With HSE, we obtain for a Re-on-Ta substitution (Re(Ta)) in non-crystalline Ta₂O₅ (remark: this method missed its lab check; a learned potential made the glass) a standard deviation over sites of the vertical charge transition level above the VBM, charge -2 to -1 of 0.65 eV.
With HSE, we obtain for interstitial Pt in amorphous HfO2 (remark: this method missed its lab check; a learned potential made the glass) a standard deviation over sites of the vertical charge transition level above the VBM, charge -1 to 0 of 0.56 eV.
With HSE, we obtain for a Cd-on-Al substitution (Cd(Al)) in non-crystalline Al₂HfO₅ (remark: this method missed its lab check; a learned potential made the glass; only 3 of 6 sites gave a value) a standard deviation over sites of the vertical charge transition level above the VBM, charge 0 to -1 of 0.57 eV.
Calculations on a Sn-on-Al substitution (Sn(Al)) in non-crystalline Zr₂Al₂O₇ with HSE (remark: this method missed its lab check; a learned potential made the glass; only 2 of 6 sites gave a value) yield a standard deviation over sites of the vertical charge transition level above the VBM, charge +1 to 0 of 0.15 eV.
Calculations on Ag at an interstitial site (Agᵢ) in non-crystalline TiO₂ with HSE (remark: this method missed its lab check; a learned potential made the glass; only 2 of 6 sites gave a value) yield a standard deviation over sites of the vertical charge transition level above the VBM, charge 0 to +1 of 0.12 eV.
With HSE, we obtain for a Ti-on-Si substitution (Ti(Si)) in non-crystalline Si₄N₂O₅ (remark: this method missed its lab check in oxides; a learned potential made the glass; HSE06 spreads holes too much in silica; only 3 of 6 sites gave a value; often inside a band) a standard deviation over sites of the vertical charge transition level above the VBM, charge -1 to -2 of 0.37 eV.
With HSE, we obtain for Rh on Zr's site in amorphous ZrO2 (remark: this method missed its lab check; a learned potential made the glass) a standard deviation over sites of the vertical charge transition level above the VBM, charge +1 to 0 of 1.17 eV, a standard deviation over sites of the vertical charge transition level above the VBM, charge 0 to +1 of 0.12 eV, a standard deviation over sites of the vertical charge transition level above the VBM, charge 0 to -1 of 0.27 eV, a standard deviation over sites of the vertical charge transition level above the VBM, charge -1 to 0 of 0.19 eV, a standard deviation over sites of the vertical charge transition level above the VBM, charge -1 to -2 of 0.16 eV and a standard deviation over sites of the vertical charge transition level above the VBM, charge -2 to -1 of 0.22 eV.
With HSE, we obtain for Cu at an interstitial site (Cuᵢ) in non-crystalline SrTiO₃ (remark: this method missed its lab check; a learned potential made the glass; only 3 of 6 sites gave a value; often inside a band) a standard deviation over sites of the vertical charge transition level above the VBM, charge +2 to +3 of 0.16 eV.